Computed values

Q: What does r2SCAN give for Ca2ZnAl in P4/mmm?
A: The abs. cross section per particle volume (small sphere in water, 400–700 nm) is 23 μm²/μm³ and the abs. cross section per particle volume (small sphere in water, 700–1350 nm) is 8.4 μm²/μm³.

Task: estimate the r2SCAN result for MgBe13 in Fm-3c.
Answer: abs. cross section per particle volume (small sphere in water, 400–700 nm) 12 μm²/μm³ and abs. cross section per particle volume (small sphere in water, 700–1350 nm) 3.3 μm²/μm³

Task: estimate the r2SCAN result for Zr2GaSn in P21/m.
Answer: abs. cross section per particle volume (small sphere in water, 400–700 nm) 14 μm²/μm³ and abs. cross section per particle volume (small sphere in water, 700–1350 nm) 5.7 μm²/μm³

Task: estimate the r2SCAN result for HfZrNiAs in P21/m.
Answer: abs. cross section per particle volume (small sphere in water, 400–700 nm) 14 μm²/μm³ and abs. cross section per particle volume (small sphere in water, 700–1350 nm) 6.7 μm²/μm³

Task: estimate the r2SCAN result for Ti4InSn in C2/m.
Answer: abs. cross section per particle volume (small sphere in water, 400–700 nm) 13 μm²/μm³ and abs. cross section per particle volume (small sphere in water, 700–1350 nm) 4.6 μm²/μm³

Q: What does r2SCAN give for Dy2Al in Pnma?
A: The abs. cross section per particle volume (small sphere in water, 400–700 nm) is 17 μm²/μm³ and the abs. cross section per particle volume (small sphere in water, 700–1350 nm) is 5.3 μm²/μm³.

Q: What does r2SCAN give for RhAu2Zn6 in C2/m?
A: The abs. cross section per particle volume (small sphere in water, 400–700 nm) is 14 μm²/μm³ and the abs. cross section per particle volume (small sphere in water, 700–1350 nm) is 4.5 μm²/μm³.

Task: estimate the r2SCAN result for TlCd3O4 in Pmn21.
Answer: abs. cross section per particle volume (small sphere in water, 400–700 nm) 9.9 μm²/μm³ and abs. cross section per particle volume (small sphere in water, 700–1350 nm) 10 μm²/μm³

Q: What does r2SCAN give for Ti2V4Al3C3 in C2/c?
A: The abs. cross section per particle volume (small sphere in water, 400–700 nm) is 12 μm²/μm³ and the abs. cross section per particle volume (small sphere in water, 700–1350 nm) is 6.1 μm²/μm³.

Q: What does r2SCAN give for B2 SmZn?
A: The abs. cross section per particle volume (small sphere in water, 400–700 nm) is 16 μm²/μm³ and the abs. cross section per particle volume (small sphere in water, 700–1350 nm) is 5.1 μm²/μm³.

Q: What does r2SCAN give for Fe5Pt in P4/mmm?
A: The abs. cross section per particle volume (small sphere in water, 400–700 nm) is 15 μm²/μm³ and the abs. cross section per particle volume (small sphere in water, 700–1350 nm) is 5.1 μm²/μm³.

Task: estimate the r2SCAN result for Ti4Rh5Cu in P4/mmm.
Answer: abs. cross section per particle volume (small sphere in water, 400–700 nm) 8.8 μm²/μm³ and abs. cross section per particle volume (small sphere in water, 700–1350 nm) 5.2 μm²/μm³

Q: What does r2SCAN give for LaNbGa in P4/nmm?
A: The abs. cross section per particle volume (small sphere in water, 400–700 nm) is 13 μm²/μm³ and the abs. cross section per particle volume (small sphere in water, 700–1350 nm) is 5.1 μm²/μm³.

Task: estimate the r2SCAN result for Pd3AgTe in P21/m.
Answer: abs. cross section per particle volume (small sphere in water, 400–700 nm) 19 μm²/μm³ and abs. cross section per particle volume (small sphere in water, 700–1350 nm) 5.0 μm²/μm³

Q: What does r2SCAN give for A15 V3Pt in Pm-3n?
A: The abs. cross section per particle volume (small sphere in water, 400–700 nm) is 11 μm²/μm³ and the abs. cross section per particle volume (small sphere in water, 700–1350 nm) is 2.6 μm²/μm³.

Q: What does r2SCAN give for NiCu2Al6 in Immm?
A: The abs. cross section per particle volume (small sphere in water, 400–700 nm) is 19 μm²/μm³ and the abs. cross section per particle volume (small sphere in water, 700–1350 nm) is 1.8 μm²/μm³.

Task: estimate the r2SCAN result for CaCo4Ge6 in I-42m.
Answer: abs. cross section per particle volume (small sphere in water, 400–700 nm) 9.0 μm²/μm³ and abs. cross section per particle volume (small sphere in water, 700–1350 nm) 2.7 μm²/μm³

Task: estimate the r2SCAN result for Y5Pt6 in Cmmm.
Answer: abs. cross section per particle volume (small sphere in water, 400–700 nm) 14 μm²/μm³ and abs. cross section per particle volume (small sphere in water, 700–1350 nm) 7.5 μm²/μm³

Task: estimate the r2SCAN result for ScTaSn in P4/nmm.
Answer: abs. cross section per particle volume (small sphere in water, 400–700 nm) 15 μm²/μm³ and abs. cross section per particle volume (small sphere in water, 700–1350 nm) 4.3 μm²/μm³

Q: What does r2SCAN give for BaRuZn2Ga in P4/mmm?
A: The abs. cross section per particle volume (small sphere in water, 400–700 nm) is 13 μm²/μm³ and the abs. cross section per particle volume (small sphere in water, 700–1350 nm) is 12 μm²/μm³.

Task: estimate the r2SCAN result for MgPt2Al5 in Immm.
Answer: abs. cross section per particle volume (small sphere in water, 400–700 nm) 16 μm²/μm³ and abs. cross section per particle volume (small sphere in water, 700–1350 nm) 4.4 μm²/μm³

Q: What does r2SCAN give for TiNbCAs in P63mc?
A: The abs. cross section per particle volume (small sphere in water, 400–700 nm) is 13 μm²/μm³ and the abs. cross section per particle volume (small sphere in water, 700–1350 nm) is 4.9 μm²/μm³.

Task: estimate the r2SCAN result for RhPd5In6 in Cmmm.
Answer: abs. cross section per particle volume (small sphere in water, 400–700 nm) 28 μm²/μm³ and abs. cross section per particle volume (small sphere in water, 700–1350 nm) 5.0 μm²/μm³

Q: What does r2SCAN give for Zr5BBi3 in P63/mcm?
A: The abs. cross section per particle volume (small sphere in water, 400–700 nm) is 13 μm²/μm³ and the abs. cross section per particle volume (small sphere in water, 700–1350 nm) is 4.8 μm²/μm³.